According to HSE06, on the structure from r2SCAN+rVV10, stannite CuGaSe<sub>4</sub>Zn<sub>2</sub> has an electronic contribution to the relative permittivity at the HSE06 level of 6.82.